Calculated properties

Q: What does DFT-PBEsol give for Hf2CSe (R-3m)?
A: The cell volume V (hexagonal axes) is 188.2 Å³ and the number of atoms in the cell is 12.

Q: What does PET-OMat-S (machine-learned potential) give for TaVTeSe7 (P1)?
A: The cell volume V (Z = 1) is 229.8 Å³.

Task: estimate the SCAN+rVV10 result for D03-ordered triiron aluminide (remark: doubtful).
Answer: cell volume V 189.7 Å³, number of formula units Z 4 and volume per atom 11.86 Å³

Q: What does r2SCAN+rVV10 give for SnMoSe5 (P3)?
A: The cell volume V (21 atoms) is 503.6 Å³.

Task: estimate the MACE-MPA-0 (machine-learned potential) result for orthorhombic perovskite cadmium metastannate.
Answer: cell volume V 251.0 Å³ and number of atoms in the cell 20

Task: estimate the PET-OMat-S (machine-learned potential) result for Co4Ga3Sn (P4/mmm).
Answer: cell volume V (Z = 1) 103.0 Å³ and volume per atom 12.88 Å³

Q: What does PET-OMAD-S (machine-learned potential) give for TaNbN2 (Pmm2)?
A: The cell volume V is 42.62 Å³ and the number of formula units Z is 1.

Task: estimate the PET-MAD-S 1.6 (machine-learned potential) result for BaSb5O8 (P4/m).
Answer: cell volume V (14 atoms) 236.2 Å³ and volume per atom 16.87 Å³

Q: What does r2SCAN+rVV10 give for Fr2NiCl6 (Fm-3m)?
A: The cell volume V is 1072 Å³, the number of formula units Z is 4 and the volume per atom is 29.77 Å³.

Task: estimate the PET-OMAD-S (machine-learned potential) result for Pt8PdCu2 (C2/m).
Answer: cell volume V (Z = 2) 315.6 Å³

Q: What does r2SCAN+SOC give for Ba2Ca3Ag2 (C2/m)?
A: The cell volume V (Z = 2) is 543.2 Å³ and the volume per atom is 38.80 Å³.

Task: estimate the DFT-r2SCAN result for MgBeSe2 (Pmc2_1).
Answer: cell volume V 171.7 Å³ and number of atoms in the cell 8

Task: estimate the WC result for PbB2Se4 (I422).
Answer: cell volume V (Z = 2) 300.7 Å³ and volume per atom 21.48 Å³

Task: estimate the r2SCAN+rVV10 result for Sc4O (Cmce).
Answer: cell volume V 383.8 Å³ and number of atoms in the cell 20

Q: What does DFT-r2SCAN give for CuNb3O8 (P2_1/c)?
A: The cell volume V is 555.4 Å³ and the number of atoms in the cell is 48.

Task: estimate the r2SCAN+rVV10 result for Ta2VBi (Cm).
Answer: cell volume V 3346 Å³ and number of formula units Z 40